{"formula": "Ca2ReGeC", "sg": "Pnma", "xc": "PBE", "total spin moment [μB per formula unit]": 0.00}
{"formula": "YPdGa3", "sg": "Pm-3m", "xc": "r2SCAN+rVV10", "magnetic moment [μB per formula unit]": 0.00}